Calculated properties

Compound & Space group & Theory & Result \\
\hline
Mg2ZnN2 & I4/mmm & PBEsol+D3(BJ) & unit cell volume 114.8 Å³; number of atoms in the cell 10 \\
YAlWO6 & P312 & r²SCAN & unit cell volume 105.8 Å³; number of formula units Z 1 \\
Ga6FeCe2 & Fm-3m & r²SCAN & cell volume (Z = 4) 694.1 Å³ \\
Fe2Mn2O5 & Cmcm & r2SCAN+rVV10 & unit cell volume 360.4 Å³; number of formula units Z 4 \\
Sn3CdTeSSe2 & Amm2 & r²SCAN & unit cell volume (16 atoms) 448.5 Å³ \\
Sr4C3 & P4/mmm & r²SCAN & unit cell volume (Z = 1) 223.8 Å³ \\
InAgSn8 & C222 & MS-B86bl & cell volume V (20 atoms) 533.5 Å³; volume per atom 26.68 Å³ \\
Y8Si7O28N & Cm & r2SCAN0 & unit cell volume (88 atoms) 1113 Å³ \\
Al7As5Sb2 & R3m & PET-OMAD-S+D3(BJ) (machine-learned potential) & unit cell volume (hexagonal axes) 1001 Å³; number of atoms in the cell 42; volume per atom 23.83 Å³ \\
CoGe2Al6 & P-62m & SCAN & unit-cell volume 141.1 Å³; number of atoms in the cell 9 \\
YS2 & C2/m & r²SCAN & unit cell volume (12 atoms) 275.8 Å³; volume per atom 22.98 Å³ \\
LaYO2(O2) & P21/m & HSE & volume of the conventional unit cell (Z = 2) 168.8 Å³ \\
Pt4S5Te3 & P3m1 & rVV10 & unit cell volume 272.0 Å³; number of atoms in the cell 12 \\
AgV5 & P2/m & GGA-PBEsol & cell volume V (6 atoms) 81.32 Å³; volume per atom 13.55 Å³ \\
Lu2O3 & R-3 & r²SCAN & volume of the unit cell (hexagonal axes, Z = 12) 837.0 Å³ \\
brownmillerite GaFeCa2O5 & - & HSE & volume of the conventional unit cell (36 atoms) 443.5 Å³; volume per atom 12.32 Å³ \\
Mo4W2TaTi & P4/mmm & r²SCAN & unit-cell volume (Z = 1) 127.3 Å³ \\
PtSnS3Se & P3m1 & r2SCAN+rVV10 & unit cell volume 131.2 Å³; number of atoms in the cell 6 \\
Pt4Mo & I4/m & PET-OMat-S (machine-learned potential) & volume of the conventional unit cell (Z = 2) 154.6 Å³ \\
CdCu4Zr & F-43m & r2SCAN-L & unit-cell volume (Z = 4) 350.3 Å³; volume per atom 14.60 Å³ \\
SnBa2F6 & Immm & GGA-PBEsol & unit cell volume 327.9 Å³; number of atoms in the cell 18 \\
AuSbF2Br2 & P4mm & PBE+D3(BJ) & conventional cell volume 128.6 Å³; number of formula units Z 1 \\
NiTiSb & F-43m & DFT-LDA & unit cell volume 196.8 Å³; number of atoms in the cell 12; volume per atom 16.40 Å³ \\
Pd2Zr2Gd & I4/mmm & GGA-PBEsol & cell volume V 222.2 Å³; number of atoms in the cell 10 \\
AlIn6As6P & R3m & PET-MAD-S 1.6 (machine-learned potential) & cell volume (hexagonal axes, Z = 3) 1141 Å³ \\
InScY2 & P21/m & r²SCAN & unit cell volume 223.8 Å³; number of formula units Z 2 \\
SC16 GaAs & - & PET-OMAD-S (machine-learned potential) & unit-cell volume (16 atoms) 334.3 Å³; volume per atom 20.89 Å³ \\
Sb2F5 & C2 & r2SCAN+rVV10 & volume of the unit cell 1362 Å³; number of formula units Z 12 \\
AlAgS2 & R3m & DFT-LDA & unit cell volume (hexagonal axes, 12 atoms) 210.0 Å³ \\
Be2CsF5 & P4132 & r²SCAN & unit cell volume 492.5 Å³; number of atoms in the cell 32 \\
4H-ZnS & - & GGA-PBEsol & conventional cell volume 153.7 Å³; number of atoms in the cell 8; volume per atom 19.22 Å³ \\
Au2Ru2MoTa & Amm2 & r²SCAN & conventional cell volume 192.4 Å³; number of atoms in the cell 12 \\